First-principles data

## ScGaO (space group #14)
DFT (r2SCAN) results
volume of the conventional unit cell (72 atoms): 1032 Å³